Calculated properties

Crystal & Space group & System & Method & Remark & Formation energy (EF = Eg/2) [eV] \\
\hline
Re6Se7I4 & R3c & Se vacancy, site 18b at 0.07 0.37 0.17, in equilibrium with the phases into which the crystal would decompose & r2SCAN+rVV10 with HSE06 band edges & - & 1.78 \\
Sr₃B₂S₆ & C2/c & substitutional Nd on the Sr site, 8f site at (0.16, 0.49, 0.59), most favorable growth conditions for the defect & r2SCAN with HSE06 band edges & further charges may be stable & 0.53 \\
RbBaScSi₃O₉ & P2₁/c & substitutional F on the O site, Wyck. 4e, frac. coords 0.1 0.71 0.0, defect's lowest-energy growth limit & r2SCAN with HSE06 band edges & - & -0.09 \\
Cu2HgSiS4 & Pmn21 & Dy on Hg's site, in the growth that favours it most & r2SCAN with HSE06 band edges & further charges may be stable & 1.23 \\
Ca₃HfZr₂N₆ & C2/m & substitutional La on the Ca site, lattice site 2a (0 0 0), growth environment most favourable for its incorporation & r2SCAN with HSE06 band edges & - & -0.68 \\
RhSnS & P21/c & Br on S's site, in the growth that favours it most & r2SCAN with HSE06 band edges & further charges may be stable & 1.51 \\
HfZrO₄ & Cmmm & substitutional As on the Zr site, defect formation energy minimized over growth conditions & r2SCAN with HSE06 band edges & - & 1.25 \\
α-Mg₂C₃ & - & interstitial H atom, defect formation energy minimized over growth conditions & r2SCAN with HSE06 band edges & - & 1.51 \\
beta-ThCl₄ & - & Cl-site vacancy, defect formation energy minimized over growth conditions & r2SCAN+rVV10 with HSE06 band edges & further charges may be stable & -0.54 \\
cinnabar-type HgSe & - & substitutional As on the Se site, defect formation energy minimized over growth conditions & r2SCAN+rVV10 with HSE06 band edges & further charges may be stable & 0.57 \\
AgGaTeSe & Cc & substitutional Si on the Ga site, defect formation energy minimized over growth conditions & r2SCAN+rVV10 with HSE06 band edges & further charges may be stable & 0.71 \\
brannerite-type CdV₂O₆ & - & Cd-site vacancy, defect formation energy minimized over growth conditions & r2SCAN with HSE06 band edges & - & 2.20 \\
Ba₂MgB₆O₁₂ & R-3 & substitutional Cr on the Mg site, defect formation energy minimized over growth conditions & r2SCAN with HSE06 band edges & further charges may be stable & -0.13 \\
MgZrN₂ & I4₁/amd & Mg self-interstitial, defect formation energy minimized over growth conditions & r2SCAN with HSE06 band edges & further charges may be stable & 3.16 \\
Y₂O₂Te & I4/mmm & O-on-Te antisite, defect formation energy minimized over growth conditions & r2SCAN with HSE06 band edges & - & 1.77 \\
AgMoSbO₆ & P-31c & O-site vacancy, defect formation energy minimized over growth conditions & r2SCAN with HSE06 band edges & further charges may be stable; The perfect crystal gains by a distortion that a defect or a carrier set off in another calculation, so it is probably unstable at 0 K, and these numbers are for the undistorted form & 0.91 \\
double perovskite Sr₂MgMoO₆ & I4/m & interstitial H atom, defect formation energy minimized over growth conditions & r2SCAN with HSE06 band edges & further charges may be stable & 0.13 \\
Ca₃Cu₂Zn₂As₄ & P-3m1 & Ca-on-Zn antisite, defect formation energy minimized over growth conditions & r2SCAN with HSE06 band edges & - & 1.07 \\
MgZnSe₂ & I-42d & substitutional Li on the Zn site, defect formation energy minimized over growth conditions & r2SCAN+rVV10 with HSE06 band edges & further charges may be stable & 0.11 \\
K₂MgH₄ & I4/mmm & substitutional Sc on the Mg site, atomic chemical potentials pinned by the products of host decomposition & r2SCAN with HSE06 band edges & - & 0.71 \\
α-GeTe & - & interstitial Ni atom, defect formation energy minimized over growth conditions & r2SCAN+rVV10 with HSE06 band edges & - & 1.27 \\
C & Fd-3m & C self-interstitial, defect formation energy minimized over growth conditions & r2SCAN with HSE06 band edges & - & 12.19 \\
BaMgTe₂ & Pnma & Te-site vacancy, 4c site at fractional coordinates (0.13, 0.25, 0.75), growth optimized for forming this defect & r2SCAN+rVV10 with HSE06 band edges & - & 0.50 \\
Cu10Te4S13 & Cm & interstitial Cu, in the growth that favours it most & r2SCAN with HSE06 band edges & - & 0.83 \\
Cu₂CdSnSe₂S₂ & C2 & Cd-site vacancy, defect formation energy minimized over growth conditions & r2SCAN with HSE06 band edges & - & 1.42 \\
CaBi₆V₄O₂₀ & P-1 & substitutional La on the Ca site, defect formation energy minimized over growth conditions & r2SCAN with HSE06 band edges & further charges may be stable & -0.76 \\
Zn2SnO4 & Cmmm & Zn vacancy, in the growth that favours it most & r2SCAN with HSE06 band edges & further charges may be stable & 2.42 \\
AgTaO₃ & R-3c & substitutional Ti on the Ta site, atomic chemical potentials pinned by the products of host decomposition & r2SCAN with HSE06 band edges & further charges may be stable & 0.11 \\
Zn₂Sn₂As₃P & C2 & substitutional Fe on the Sn site, defect formation energy minimized over growth conditions & r2SCAN+rVV10 with HSE06 band edges & - & 1.60 \\
MgCdTe₂ & Pmc2₁ & Cd self-interstitial, defect formation energy minimized over growth conditions & r2SCAN+rVV10 with HSE06 band edges & further charges may be stable & 1.38 \\
SrSnF₆ & Fm-3m & F-site vacancy, defect formation energy minimized over growth conditions & r2SCAN with HSE06 band edges & - & 0.78 \\
CuMg₂AlSe₄ & I-42m & substitutional Zn on the Cu site, defect formation energy minimized over growth conditions & r2SCAN with HSE06 band edges & further charges may be stable & 0.41 \\